Simulation summary

orthorhombic I4 In1 Li1 Na2 in Cmcm was studied in r2SCAN+rVV10, where its convex hull distance ΔE$_{hull}$ equals 37 meV atom⁻¹, its cohesive energy (E$_{coh}$) equals 2.71 eV atom⁻¹, its mass density equals 4.10 g/cm^3 and its E$_{form}$ (SOC) equals -1.155 eV atom⁻¹.

Within r2SCAN+rVV10, CsK2CuS2 in Pnnm is found to have a convex hull distance ΔE$_{hull}$ of 4 meV atom⁻¹, a cohesive energy (E$_{coh}$) of 3.24 eV atom⁻¹ and a mass density of 3.10 g/cm^3.